ordered Ge₀.₂₅Sn₀.₅Si₀.₂₅ in Cm was studied in HISS, where its energy of mixing from GeSi3 and GeSn3 in the Cmme structure equals 74.12 meV/atom.